First-principles data

crystal & space group & case & functional & frequency ω at which the normalized cumulative κ$_{L}$ reaches 50% [1/cm] & frequency ω at which the normalized cumulative κ$_{L}$ reaches 90% [1/cm] \\
\hline
diamond (carbon) & - & T = 300 K & r2SCAN & 484 & 811 \\
Mg$_{3}$MoN$_{3}$ (magnesium molybdenum nitride) & Cmcm, orthorhombic & T = 300 K & r2SCAN & 72 & 207 \\
CsAuS3 & C2/c & at 300 K & r2SCAN+rVV10 & 30 & 103 \\
K$_{2}$HgSnSe$_{4}$ (potassium mercury tin selenide) & I$\bar{4}$2m, tetragonal & T = 300 K & r2SCAN+rVV10 & 27 & 91 \\
orthorhombic perovskite PrRhO$_{3}$ & - & T = 600 K & r2SCAN & 72 & 215 \\
CuIn2PSe2 & I-4m2 & at 300 K & r2SCAN+rVV10 & 29 & 74 \\
CuMg$_{14}$AlO$_{16}$ (copper magnesium aluminum oxide) & P4/mmm, tetragonal & T = 600 K & r2SCAN & 73 & 380 \\
SrYAgSe$_{2}$S & Cmcm, orthorhombic & T = 300 K & r2SCAN & 40 & 129 \\
InWO4 & Cmmm & at 600 K & r2SCAN+U & 91 & 238 \\
BaMn$_{2}$O$_{4}$ (barium manganese oxide) & P2$_{1}$/m, monoclinic & T = 300 K & r2SCAN+U & 99 & 361 \\
TlCuPO$_{4}$ & C2/c, monoclinic & T = 600 K & r2SCAN & 71 & 417 \\
black phosphorus & Cmce, orthorhombic & T = 300 K & r2SCAN+rVV10 & 97 & 210 \\
L12 Ni3Ge & Pm-3m & at 300 K & r2SCAN & 134 & 215 \\
MgFe$_{2}$O$_{4}$ (magnesium ferrite) & Fd$\bar{3}$m, cubic & T = 600 K & r2SCAN+U & 64 & 188 \\
Sc$_{3}$GaO$_{6}$ (scandium gallium oxide) & Cmc2$_{1}$, orthorhombic & T = 600 K & r2SCAN & 84 & 291 \\
fcc rhodium & - & T = 600 K & r2SCAN & 142 & 186 \\
BaMg$_{2}$V$_{2}$O$_{8}$ (barium magnesium vanadium oxide) & R$\bar{3}$, rhombohedral & T = 600 K & r2SCAN & 89 & 364 \\
GePS & Pnna & at 600 K & r2SCAN+rVV10 & 52 & 126 \\
L12 MnNi3 & Pm-3m & at 300 K & r2SCAN & 162 & 221 \\
CsPbPO$_{4}$ & Pnma, orthorhombic & T = 300 K & r2SCAN & 30 & 188 \\
Nb$_{2}$Ru$_{3}$Ge$_{2}$ (niobium ruthenium germanide) & R3m, rhombohedral & T = 600 K & r2SCAN & 99 & 202 \\
Ba2NiO4 & I4/mmm & at 300 K & r2SCAN+U & 62 & 210 \\
Hf(AsO$_{4}$)F & C2/m, monoclinic & T = 600 K & r2SCAN & 60 & 325 \\
CaMg$_{2}$P$_{2}$ (calcium magnesium phosphide) & P$\bar{3}$m1, trigonal & T = 600 K & r2SCAN & 100 & 205 \\
LaAlTe$_{2}$ (lanthanum aluminum telluride) & Pm, monoclinic & T = 600 K & r2SCAN+rVV10 & 53 & 108 \\
GeSi$_{2}$As$_{4}$ & I$\bar{4}$2m, tetragonal & T = 300 K & r2SCAN & 57 & 120 \\
La$_{3}$MgAlSe$_{7}$ (lanthanum magnesium aluminum selenide) & P6$_{3}$, hexagonal & T = 600 K & r2SCAN+rVV10 & 31 & 94 \\
Ni$_{2}$InSbO$_{6}$ & R3, rhombohedral & T = 300 K & r2SCAN+U & 66 & 128 \\
Sr$_{2}$YGaS$_{5}$ (strontium yttrium gallium sulfide) & Cmc2$_{1}$, orthorhombic & T = 600 K & r2SCAN & 48 & 134 \\
Mg$_{2}$NbN$_{3}$ (magnesium niobium nitride) & C2/c, monoclinic & T = 300 K & r2SCAN & 78 & 225 \\
jadeite (NaAlSi$_{2}$O$_{6}$) & C2/c, monoclinic & T = 300 K & r2SCAN & 96 & 332 \\
LaMg$_{2}$TaN$_{4}$ (lanthanum magnesium tantalum nitride) & Pmn2$_{1}$, orthorhombic & T = 300 K & r2SCAN & 48 & 160 \\